r2SCAN+rVV10 gives MgInI4 (P222) a magnetic moment per formula unit of 0.00 μB. DFT (r2SCAN) gives C$_{2}$GdTa (R$\bar{3}$m) a magnetic moment per formula unit of 0.00 μB. DFT (r2SCAN) predicts that CaBe2Ge2-type Co$_{2}$P$_{2}$Th (remark: the magnetic order is undecided) has a magnetic moment per formula unit of 0.00 μB. r2SCAN+U gives CrO$_{8}$VW$_{2}$ (Cmmm) a magnetic moment per formula unit of 7.00 μB. DFT (r2SCAN) gives Ni3Si2 (P21/m) a magnetic moment per formula unit of 0.00 μB. HSE12s gives Fe7Ni (Fm-3m) (remark: not the ground state) a magnetic moment per formula unit of 23.17 μB. r2SCAN+U+rVV10 gives ScMoO2 (C2/c) a magnetic moment per formula unit of 0.00 μB. DFT (r2SCAN) predicts that ZrRh2Si2 (I4/mmm) has a magnetic moment per formula unit of 0.00 μB. DFT (r2SCAN) gives B$_{4}$Hf$_{3}$In$_{2}$ (P$\bar{3}$m1) a magnetic moment per formula unit of 0.00 μB. MS1 gives 1T-S$_{2}$V (P$\bar{3}$m1) a magnetic moment per formula unit of 1.00 μB. PBEsol+SOC gives L12 FePd$_{3}$ a magnetic moment per formula unit of 4.31 μB. r2SCAN+rVV10 predicts that BaBi$_{2}$Ca$_{2}$ (Cmc2$_{1}$) has a magnetic moment per formula unit of 0.00 μB. DFT (r2SCAN) predicts that Ge$_{3}$Hf$_{5}$O$_{20}$Si$_{2}$ (I$\bar{4}$) has a magnetic moment per formula unit of 0.00 μB. DFT (r2SCAN) gives Na2IrF6 (P-31m) a magnetic moment per formula unit of 0.00 μB. r2SCAN+U predicts that O$_{8}$SnTcV$_{2}$ (C2/m) has a magnetic moment per formula unit of 5.00 μB. DFT (r2SCAN) predicts that BiIn2S4 (P4/nnc) has a magnetic moment per formula unit of 0.00 μB. r2SCAN+rVV10 gives Mg3Ge2O5(OH)4 (P31m) a magnetic moment per formula unit of 0.00 μB. r2SCAN+D4 predicts that I$_{2}$Te$_{2}$Th (C2/m) has a magnetic moment per formula unit of 0.00 μB. DFT (r2SCAN) gives HfGeSe (P4/nmm) a magnetic moment per formula unit of 0.00 μB. r2SCAN+rVV10 predicts that BaCl$_{6}$Hf (R$\bar{3}$) has a magnetic moment per formula unit of 0.00 μB. DFT (r2SCAN) gives Fe$_{3}$O$_{12}$PdY$_{4}$ (P2$_{1}$/c) a magnetic moment per formula unit of 0.00 μB. r2SCAN+rVV10 predicts that Mg2TeSe (P-4m2) has a magnetic moment per formula unit of 0.00 μB. DFT (r2SCAN) predicts that TiAg4 (I4/m) has a magnetic moment per formula unit of 0.00 μB. DFT (r2SCAN) predicts that Gd$_{2}$HfO$_{5}$ (Cmcm) has a magnetic moment per formula unit of 0.00 μB. DFT (LDA) gives Ag$_{8}$Cu$_{2}$Mn (C2/m) (remark: another spin order may be lower) a magnetic moment per formula unit of 4.05 μB. DFT (r2SCAN) predicts that FeIr$_{3}$Rh$_{12}$ (P4/mmm) has a magnetic moment per formula unit of 0.00 μB. DFT (r2SCAN) gives CeMnSe$_{3}$ (Pnma) (remark: the magnetic order is undecided) a magnetic moment per formula unit of 5.0 μB. r2SCAN+rVV10 predicts that As$_{3}$In$_{4}$P (I$\bar{4}$2m) has a magnetic moment per formula unit of 0.00 μB. DFT (r2SCAN) gives Bi2O2Se (I4/mmm) a magnetic moment per formula unit of 0.00 μB. r2SCANh predicts that CrCsH$_{6}$MgRb (P3m1) (remark: another spin order may be lower) has a magnetic moment per formula unit of 2.0 μB. r2SCAN+rVV10 predicts that FMnS$_{5}$ (P1) (remark: doubtful: this method may have relaxed the cell to another structure than the given one; other calculations of this phase find no net moment) has a magnetic moment per formula unit of 4.76 μB. DFT (PBE) gives Al3FeCo2Ni2 (I4mm) (remark: another spin order may be lower) a magnetic moment per formula unit of 4.99 μB.